Within r2SCAN+rVV10, CsSnCl3 in R-3c, No. 167 is found to have a conventional cell volume (hexagonal axes) of 1003 Å³ and a number of formula units Z of 6.
Within PET-OMat-S (machine-learned potential), ordered Ga1.5Al1.5N2P in P3m1, No. 156 is found to have a conventional cell volume (12 atoms) of 165.9 Å³.
Within DFT (PBE), Tb3MnB7 in Cmcm, No. 63 is found to have a conventional cell volume (44 atoms) of 509.5 Å³ and a volume per atom of 11.58 Å³.
Within HSEsol, Cs4Sb2I3Cl9 in Cm is found to have a conventional cell volume of 1296 Å³, a number of atoms in the cell of 36 and a volume per atom of 36.01 Å³.
Within r2SCAN+rVV10, CsTlF3 in I4/m is found to have a conventional cell volume of 423.8 Å³ and a number of atoms in the cell of 20.
CdLuAlSe3Te in P1, No. 1 was studied in MACE-MPA-0 (machine-learned potential), where its conventional cell volume equals 220.4 Å³ and its number of formula units Z equals 1.
Within PBE0, Ba23Sr6NiO30 in P1, No. 1 is found to have a conventional cell volume (Z = 1) of 1214 Å³.
Within r2SCAN+rVV10, GeBi2Se4 in R3m is found to have a conventional cell volume (hexagonal axes) of 573.4 Å³ and a number of atoms in the cell of 21.
Hf2NbGe2 in P4/mbm, No. 127 was studied in BEEF-vdW, where its conventional cell volume equals 182.2 Å³, its number of formula units Z equals 2 and its volume per atom equals 18.22 Å³.
Within PBE+D3(BJ), TaSnS4 in P-6m2 is found to have a conventional cell volume of 121.8 Å³ and a number of atoms in the cell of 6.
ordered In0.75Ga0.25Te0.875S0.125 in Amm2, No. 38 was studied in PET-OMat-S (machine-learned potential), where its conventional cell volume (32 atoms) equals 1017 Å³.
Within r2SCAN meta-GGA, Sc3PtCuAgSn2Sb in P3m1, No. 156 is found to have a conventional cell volume (Z = 1) of 191.7 Å³ and a volume per atom of 21.30 Å³.